According to HSE06, Cs2Rb2(BF4)2Te [R-3m] has a calculated minimum direct energy gap of 3.48 eV and a calculated band gap with SOC of 3.05 eV.